[r2SCAN+U] FeGa2O4 (space group I41/amd, #141): bulk modulus B = 191 GPa
[r2SCAN+rVV10] NiPtTe4 (space group P2/m, #10): G = 31.9 GPa, elastic modulus (E) = 80.4 GPa, Poisson's ratio ν = 0.26, crystal density = 8.88 g/cm^3, K = 48.1 GPa, Ranganathan–Ostoja-Starzewski anisotropy index = 2.1